First-principles data

Q: What does r²SCAN+rVV10 give for the Pm-3m YAg (100)/I4/mcm Co2B (211) interface?
A: The work of separation W_sep is 3.97 J/m2, the shortest film–substrate distance is 2.60 angstrom and the contact potential difference (CPD) is -1.72 eV.

Task: estimate the r²SCAN+rVV10 result for the Pmmn Ag3Sn (100)/P63/mmc Ru (10-10) interface, coincidence cell 4.
Answer: work of separation W_sep 3.18 J/m2, shortest film–substrate distance 2.67 angstrom and contact potential difference (CPD) -0.365 eV

Task: estimate the r²SCAN+rVV10 result for the Fm-3m NaCl (100)/Pm-3m PbTiO3 (100) interface.
Answer: work of separation W_sep 1.06 J/m2, shortest film–substrate distance 2.53 angstrom and interface dipole potential step ΔV 0.36 eV

Q: What does r²SCAN+rVV10 give for the P63mc CuI (11-20)/I41/a NbO2 (101) interface?
A: The work of separation W_sep is 0.49 J/m2, the shortest film–substrate distance is 1.95 angstrom and the interface dipole potential step ΔV is -0.06 eV.